Computed values

1. CaLa2GeO in #123: r2SCAN+rVV10 unit cell volume 116.0 Å³, number of formula units Z 1
2. Al4P3Sb in #8: DFT-PBEsol unit cell volume (16 atoms) 357.9 Å³
3. Sr3Al2O6 in R3c: DFT-HSE06 unit cell volume (hexagonal axes, Z = 18) 3031 Å³, volume per atom 15.31 Å³
4. Na4SrAs2 in #166: DFT-r2SCAN unit cell volume (hexagonal axes) 533.2 Å³, number of formula units Z 3
5. Cs3CoSe3 in #2: r2SCAN+rVV10 unit cell volume 501.9 Å³, number of formula units Z 2
6. La2Pd3IrPb4 in #99: DFT-PBE unit cell volume 246.8 Å³, number of atoms in the cell 10
7. MgAl2O4 spinel in Fd-3m: DFT (LDA) unit cell volume (56 atoms) 520.8 Å³
8. Ru2GeSi in #4: PET-MAD-S 1.6+D3(BJ) (machine-learned potential) unit cell volume (8 atoms) 107.9 Å³
9. Ti5Ni4Al in P4/mmm: DFT-PBEsol unit cell volume (Z = 1) 136.9 Å³
10. BiAs7O12 in #1: SevenNet-l3i5+D3(BJ) (machine-learned potential) unit cell volume (Z = 1) 295.0 Å³
11. LuIn3 in Pm-3m: DFT-PBEsol unit cell volume 92.51 Å³, number of atoms in the cell 4
12. KCu4As2 in #166: DFT-r2SCAN unit cell volume (hexagonal axes) 374.4 Å³, number of formula units Z 3
13. Pu2Pt2Ga in #127: DFT-r2SCAN (remark: not the ground state) unit cell volume (10 atoms) 217.5 Å³
14. Ni5Al6O14 in #12: DFT-r2SCAN unit cell volume (50 atoms) 466.0 Å³
15. Si in Ia-3: DFT-r2SCAN unit cell volume (16 atoms) 293.8 Å³
16. C3H5AuFAs in #11: SevenNet-l3i5+D3(BJ) (machine-learned potential) unit cell volume 206.0 Å³, number of atoms in the cell 22
17. MoGaO4 in #65: DFT (LDA) unit cell volume (12 atoms) 122.2 Å³
18. RbAsPo2 in #166: r2SCAN+rVV10 unit cell volume (hexagonal axes) 432.4 Å³, number of formula units Z 3, volume per atom 36.03 Å³
19. Na2AsF5 in #2: DFT-r2SCAN unit cell volume (16 atoms) 236.6 Å³
20. Li2Mg4Ni2Ag in #8: DFT-r2SCAN unit cell volume (Z = 2) 288.8 Å³
21. BiReO4 in Cmcm: DFT-r2SCAN unit cell volume (Z = 4) 318.7 Å³, volume per atom 13.28 Å³
22. CrV2Te3 in #193: r2SCAN+rVV10 unit cell volume (Z = 2) 272.4 Å³, volume per atom 22.70 Å³
23. Zr2Au in #12: PET-OMat-S (machine-learned potential) unit cell volume 255.3 Å³, number of formula units Z 4
24. Rb4HfS4 in #121: SevenNet-0+D3(BJ) (machine-learned potential) unit cell volume (Z = 2) 772.6 Å³, volume per atom 42.92 Å³
25. Cu3MoO6 in #206: r2SCAN+U unit cell volume 865.6 Å³, number of atoms in the cell 80
26. Li2CaAs2 in I4/mmm: DFT-r2SCAN unit cell volume 191.0 Å³, number of formula units Z 2
27. MgMnIn4S8 in #160: DFT-r2SCAN unit cell volume (hexagonal axes, 42 atoms) 939.5 Å³, volume per atom 22.37 Å³
28. Nb4Re in R-3m: DFT-r2SCAN unit cell volume (hexagonal axes) 257.4 Å³, number of formula units Z 3
29. PrInSe2 in #38: DFT-r2SCAN unit cell volume (Z = 2) 208.5 Å³, volume per atom 26.06 Å³
30. RhBi2 in P31m: r2SCAN+rVV10 unit cell volume 227.2 Å³, number of atoms in the cell 9, volume per atom 25.24 Å³
31. TiWSi4 in #22: MACE-MPA-0 (machine-learned potential) unit cell volume 328.2 Å³, number of atoms in the cell 24
32. Ni2GeSi in #11: DFT-PBE unit cell volume 103.8 Å³, number of formula units Z 2